Simulation summary

Formula & Space group & System & Functional & Result & experiment \\
\hline
BaIrAgGa2 & P4/mmm & - & r2SCAN & energy above hull 50 meV/atom; cohesive energy 4.00 eV/atom; states at Fermi level 0.28 per eV per atom; unenhanced Sommerfeld coefficient 3.35 mJ/(mol K²); density 7.88 g/cm³; formation energy with spin-orbit coupling -0.460 eV/atom & - \\
cubic iron indium oxide (Fe2In2O7) & Fd-3m & - & r2SCAN+U & vibrational entropy (50 K) 21 J/(mol K); vibrational entropy (100 K) 68 J/(mol K); vibrational entropy (200 K) 166 J/(mol K); vibrational entropy (298 K) 248 J/(mol K); vibrational entropy (600 K) 418 J/(mol K); vibrational entropy (1000 K) 553 J/(mol K) & - \\
4H-SiC & P63mc & at 5 GPa & PBEsol & lowest optical phonon at the zone centre (negative if imaginary) 188.3 cm⁻¹; mean linear thermal expansion coefficient at 300 K 1.976 10⁻⁶/K; thermal expansion coefficient across the c axis at 300 K 1.935 10⁻⁶/K; thermal expansion coefficient along the c axis at 300 K 2.056 10⁻⁶/K; mean Grüneisen parameter at 300 K 0.655; heat capacity at constant pressure at 300 K 26.66 J/(mol K) & SiC (4H, P63mc) at ambient pressure: linear thermal expansion coefficient = 4 10⁻⁶/K, linear thermal expansion coefficient = 4.2 10⁻⁶/K (in the basal plane), linear thermal expansion coefficient = 4.68 10⁻⁶/K (along c), heat capacity = 28 J/(mol K); SiC (phase not stated) at ambient pressure: Grüneisen parameter = 0.76 (300 K) \\
tetragonal tungsten monoboride (WB) & - & - & r2SCAN, harmonic & ratio of the lowest phonon gap's upper edge to its lower by r2SCAN (1 if there is no gap) 2.15; zero-point energy by r2SCAN 68.6 meV per atom; vibrational entropy at 298 K by r2SCAN 39.4 J/(mol K) & standard entropy = 33.1 J/(mol K) (tetragonal, 298 K) \\